Crystal & Symmetry & System & Method & Remark & Result & expt. \\
\hline
C14H11BrClNO & P-1, triclinic & - & r²SCAN+rVV10 & - & average electron effective mass 4.10 mₑ & - \\
Au3TaSe4 & P-43m, cubic & - & r²SCAN+rVV10 & - & G-modulus 16 GPa; Young's modulus E 43 GPa & - \\
AgCoMnCl6 & P-31c & - & r²SCAN+U & - & magnetization M 0.78 μB per atom & - \\
MnV2O4 & I41/a, tetragonal & - & r²SCAN+U & - & magnetization M 0.14 μB per atom & MnV2O4 (spinel, Fd-3m): saturation moment per atom = 0.3 μB \\
La3CuSiSe7 & P63, hexagonal & Cr_Cu center & HSE06 & - & ε(+1/+2) − E_v 0.76 eV; E_c − ε(+1/+2) 1.51 eV; ε(0/+1) − E_v 1.44 eV; E_c − ε(0/+1) 0.84 eV & - \\
Cs6NiSi2S8 & P-1 & - & r²SCAN+rVV10 & - & average electron effective mass 2.40 mₑ & - \\
HfGe & P63/mmc & started as NiAs type & RPA@r²SCAN & - & E_form -0.49 eV per atom & - \\
TiVO3 & R-3, rhombohedral & - & r²SCAN+U & without LO-TO splitting & highest-frequency Γ mode without LO–TO splitting 634 cm⁻¹ & - \\
V6GaSi & Pm-3, cubic & - & r2SCAN & - & nearest-neighbour V–V distance 2.29 Å; distance between the nearest vanadium and silicon atoms 2.62 Å; distance between the nearest vanadium and gallium atoms 2.65 Å & - \\
RbLi2YCl6 & R-3 & +3.6% shear strain between [0001] and [1-100] & PBEsol & - & lowest Γ-point phonon frequency excluding acoustic modes (imaginary reported as negative) 41.43 cm⁻¹ & - \\
MgMnP4O12 & C2/c, monoclinic & at T = 300 K & r²SCAN+U & - & lattice thermal conductivity along the a axis within a single 100 nm grain 1.4 W/(m·K); phonon thermal conductivity in the b direction inside one 100 nm grain 1.7 W/(m·K); lattice thermal conductivity κ_L of an individual 100 nm crystallite along the c axis 1.4 W/(m·K) & - \\
ScHfIrCu & F-43m & (110) surface, 4.5 Å film & vdW-DF-cx & - & density of electronic states g(E) within roughly 0.2 eV on either side of the Fermi level 0.898 states/eV per atom & - \\